DFT (r2SCAN) predicts that MoNb2Ru (Fm-3m, no. 225) has a unit-cell volume of 259.0 Å³ and a number of formula units Z of 4.

hybrid DFT (HSE06) predicts that Mo3PtRh2 (P4/mmm, no. 123) has a unit-cell volume of 86.80 Å³ and a number of atoms in the cell of 6.